First-principles data

According to DFT (PBE), Na3Y3I4Br8 (P2/m) has an average volume per atom of 49.2 Å^3/atom.

According to PET-OMAD-S (machine-learned potential), WNb (Pm-3m) has an average volume per atom of 16.5 Å^3/atom.

According to PET-MAD-S 1.6 (machine-learned potential), Zn2SeTe (P-4m2) has an average volume per atom of 25.6 Å^3/atom.

According to DFT (PBEsol), AlGa2PAs2 (Imm2) has an average volume per atom of 22.3 Å^3/atom.